{"compound": "tetragonal Cd2Cu9Ca", "space_group": "P4/mbm", "method": "DFT (r2SCAN)", "average Ca Bader charge [e]": 1.41, "average Cu Bader charge [e]": -0.19, "average Cd Bader charge [e]": 0.13}
{"compound": "tetragonal Bi4La5As", "space_group": "I4/mmm", "method": "r2SCAN+rVV10", "calculated fundamental gap including spin–orbit effects [eV]": 0.00}
{"compound": "orthorhombic Mo3Sc2O12", "space_group": "Pbcn", "system": "missing O atom, Wyckoff 8d, x = 0.24, y = 0.32, z = 0.49", "method": "r2SCAN with HSE06 band edges", "remark": "further charges may be stable", "trap level Et − Ev (2+/+) [eV]": 3.51, "trap depth Ec − Et (2+/+) [eV]": 1.63, "trap level Et − Ev (+/0) [eV]": 3.98, "trap depth Ec − Et (+/0) [eV]": 1.16}
{"compound": "tetragonal UYO4", "space_group": "I41/amd", "system": "Pa on the U site, 1/4 substitution", "method": "DFT-PBEsol", "substitution energy E_sub [eV]": -1.66}